Calculated properties

Formula	Symmetry	Functional	Remark	Result
Mg-Sc-Zr compound Mg₂Sc₂Zr	I4/mmm, tetragonal	SevenNet-l3i5 (machine-learned potential)	doubtful: it relaxed to a cell whose proportions differ from the given one's by over 8%	lowest zone-center optical phonon frequency (negative if imaginary) 84.29 cm^-1
Fe₂B₂O₅	P1̄, triclinic	r2SCAN+U	-	44 component of the elastic stiffness tensor in Voigt notation 53.5 GPa; 55 component of the elastic stiffness tensor in Voigt notation 42.8 GPa; 66 component of the elastic stiffness tensor in Voigt notation 38.7 GPa; 14 component of the elastic stiffness tensor in Voigt notation -3.9 GPa; 15 component of the elastic stiffness tensor in Voigt notation 13.1 GPa; 16 component of the elastic stiffness tensor in Voigt notation -7.3 GPa
PbB₂Se₄	Pmna, orthorhombic	HSE06	-	mean atomic volume 21 Å³ per atom
C₁₂H₁₇FN₂O₃	P1̄, triclinic	r2SCAN+rVV10	-	45 component of the elastic stiffness tensor in Voigt notation -2.0 GPa; 46 component of the elastic stiffness tensor in Voigt notation 0.0 GPa; 56 component of the elastic stiffness tensor in Voigt notation 1.6 GPa
Mg₅VO₆ (magnesium vanadium oxide)	C2/m, monoclinic	r2SCAN	-	E_f -2.8 eV/atom
ordered Ba₀.₂Ca₀.₈Te	C2/m, monoclinic	PET-OMAD-S (machine-learned potential)	-	B_0 35 GPa
HfNb₂C₂ (hafnium niobium carbide)	Immm, orthorhombic	HISS+SOC	-	mean atomic volume 14 Å³ per atom
LiDyW₂O₈ (lithium dysprosium tungsten oxide)	P2/c, monoclinic	HSE06	-	ε_∞ 3.86; refractive index n 1.97; birefringence 0.068; reflectance in the transparent region below the gap 0.106; α_e 16.9 Å³ per formula unit